{"formula": "Cd6HgTe7", "sg": "R3m, rhombohedral", "xc": "r²SCAN", "unit-cell volume (hexagonal axes, 42 atoms) [Å³]": 1483}
{"formula": "hafnium monosilicide (HfSi)", "sg": "Cmmm, orthorhombic", "xc": "r²SCAN", "cell volume V (Z = 2) [Å³]": 69.88, "volume per atom [Å³]": 17.47}
{"formula": "SSr3Te2", "sg": "I4/mmm, tetragonal", "xc": "r²SCAN", "unit cell volume (Z = 2) [Å³]": 414.4}
{"formula": "CuPt2Zn", "sg": "I-4m2", "xc": "rev-vdW-DF2", "volume of the unit cell [Å³]": 113.7, "number of formula units Z": 2}
{"formula": "CaP2SrZn", "sg": "Cmc2_1, orthorhombic", "xc": "r²SCAN", "unit-cell volume [Å³]": 490.0, "number of formula units Z": 4}
{"formula": "O6Sr2TiZr", "sg": "P4mm, tetragonal", "xc": "SevenNet-l3i5 (machine-learned potential)", "unit cell volume [Å³]": 137.5, "number of formula units Z": 1}
{"formula": "AlInO2Cl2", "sg": "Pmm2", "xc": "r²SCAN+D3(BJ)", "unit cell volume (6 atoms) [Å³]": 102.3}
{"formula": "Cl2CuLi4N", "sg": "Immm, orthorhombic", "xc": "GGA-PBEsol", "cell volume V [Å³]": 245.0, "number of formula units Z": 2, "volume per atom [Å³]": 15.32}
{"formula": "Cd2HgMg2Te5", "sg": "C2, monoclinic", "xc": "r²SCAN", "unit cell volume [Å³]": 693.7, "number of formula units Z": 2}
{"formula": "antimony oxybromide (SbOBr)", "sg": "Pbcm, orthorhombic", "xc": "r²SCAN+rVV10", "volume of the unit cell [Å³]": 282.7, "number of atoms in the cell": 12}
{"formula": "L21 AlPd2Zr", "xc": "GGA-PBEsol", "cell volume [Å³]": 260.3, "number of atoms in the cell": 16}
{"formula": "Co2TiGa", "sg": "Fm-3m", "xc": "vdW-DF3-opt2", "conventional cell volume [Å³]": 193.9, "number of atoms in the cell": 16, "volume per atom [Å³]": 12.12}
{"formula": "MgSn2HgSe4", "sg": "P2/m", "xc": "PET-OMat-S (machine-learned potential)", "unit-cell volume [Å³]": 202.9, "number of atoms in the cell": 8, "volume per atom [Å³]": 25.36}
{"formula": "GePt4Sc2Si", "sg": "Amm2, orthorhombic", "xc": "MS1", "unit cell volume [Å³]": 256.5, "number of formula units Z": 2}
{"formula": "AuNiPdSn", "sg": "P3m1", "xc": "GGA-PBEsol", "cell volume V (Z = 1) [Å³]": 70.73}
{"formula": "Mo2NbTa", "sg": "Fm-3m, cubic", "xc": "GGA-PBE", "unit cell volume (16 atoms) [Å³]": 270.7}